Simulation summary

| Compound | Space group | Functional | Remark | Total spin moment [μB per formula unit] |
|---|---|---|---|---|
| Tl4Sm2Na3 | I4/mmm | DFT-r2SCAN | 4f moments left out; the magnetic order is undecided | 0.55 |